Computed values

Y2C (R-3m), -2% biaxial strain in the (0001) plane by DFT-PBEsol => out-of-plane strain ε_⊥ for the (0001) orientation 0.822 %